tetragonal Cd2MgS3 in I-4m2; r2SCAN; lattice constant a 4.112 Å; lattice constant c 17.35 Å; density 3.909 g/cm³; mean distance to the nearest neighbour 2.498 Å; shortest distance from S to its first shell of neighbours 2.453 Å; longest distance from S to its first shell of neighbours 2.547 Å